{"formula": "GaBAs₂", "sg": "P-4m2", "xc": "DFT-PBEsol", "lowest optical-branch frequency at the BZ center (negative for an imaginary mode) [1/cm]": 110.5, "mean linear thermal expansivity at room temperature [10⁻⁶/K]": 5.571, "α_⊥c(300 K) [10⁻⁶/K]": 5.202, "linear thermal expansivity along c at room temperature [10⁻⁶/K]": 6.310, "overall Grueneisen parameter (T = 300 K)": 0.821, "Cp (300 K) [J/(mol K)]": 84.32}
{"formula": "In₃P₂As", "sg": "P3m1", "xc": "PET-OMAD-S (machine-learned potential)", "lowest optical-branch frequency at the BZ center (negative for an imaginary mode) [1/cm]": 42.84, "mean linear thermal expansivity at room temperature [10⁻⁶/K]": 4.562, "α_⊥c(300 K) [10⁻⁶/K]": 4.622, "linear thermal expansivity along c at room temperature [10⁻⁶/K]": 4.443, "overall Grueneisen parameter (T = 300 K)": 0.577, "Cp (300 K) [J/(mol K)]": 138.54}
{"formula": "body-centered cubic V", "xc": "DFT-PBEsol", "mean linear thermal expansivity at room temperature [10⁻⁶/K]": 8.063, "overall Grueneisen parameter (T = 300 K)": 1.539, "Cp (300 K) [J/(mol K)]": 24.59, "entropy at 298.15 K [J/(mol K)]": 30.00, "measured": "linear thermal expansion coefficient 8.3 10⁻⁶/K (bcc, 273 to 373 K), Grüneisen parameter 1.36 (bcc), heat capacity 25 J/(mol K) (bcc, 298 K), standard entropy 28.9 J/(mol K) (bcc, 298 K)"}
{"formula": "AlB2-type TiB₂", "sg": "P6/mmm", "xc": "PET-OMAD-S (machine-learned potential)", "entropy at 298.15 K [J/(mol K)]": 27.933, "measured": "standard entropy 28.5 J/(mol K) (hexagonal, 298 K)"}
{"formula": "KMgAlP2", "sg": "I-4m2", "case": "element: K", "xc": "PBEsol, harmonic, at constant volume", "harmonic lattice specific heat at 298 K computed with the PBEsol functional [J/(mol K)]": 111.5}
{"formula": "CuAu-ordered Ga₀.₅Al₀.₅As", "sg": "P-4m2", "xc": "PET-OMAD-S (machine-learned potential)", "lowest optical-branch frequency at the BZ center (negative for an imaginary mode) [1/cm]": 78.61, "mean linear thermal expansivity at room temperature [10⁻⁶/K]": 4.869, "overall Grueneisen parameter (T = 300 K)": 0.576, "Cp (300 K) [J/(mol K)]": 45.64, "entropy at 298.15 K [J/(mol K)]": 62.28}
{"formula": "ordered Zr₀.₇₅Ti₀.₂₅N", "sg": "Pm-3m", "xc": "PET-OMAD-S (machine-learned potential)", "mean linear thermal expansivity at room temperature [10⁻⁶/K]": 6.872, "overall Grueneisen parameter (T = 300 K)": 1.722, "Cp (300 K) [J/(mol K)]": 39.42, "entropy at 298.15 K [J/(mol K)]": 37.42}
{"formula": "B2SO6", "sg": "Ibam", "case": "temperature: 300", "xc": "PET-OMAD, anharmonic (SCPH), at 300 K, on a structure that the potential relaxed and DFT didn't", "V(300 K) from SCPH with an ML potential [Å³/atom]": 9.91, "vibrational entropy at room temperature from SCPH with a machine-learning potential [J/(mol K)]": 100.8}